{"compound": "Y5InN6", "space_group": "P2/m", "method": "r²SCAN+D3(BJ)", "remark": "doubtful: it includes the strain energy of another functional's geometry", "formation enthalpy [eV atom⁻¹]": -1.70}
{"compound": "Tl2SnTe3", "space_group": "Pnma", "method": "r²SCAN+rVV10", "n(Tl 6s) per atom summed over filled states": 1.9, "barycentre of the filled part of the Tl 6s band referenced to the valence band edge E_v [eV]": -4.87, "n(Tl 6p) per atom summed over filled states": 1.1, "n(Sn 5s) per atom summed over filled states": 1.4, "barycentre of the filled part of the Sn 5s band referenced to the valence band edge E_v [eV]": -7.86, "n(Sn 5p) per atom summed over filled states": 2.2}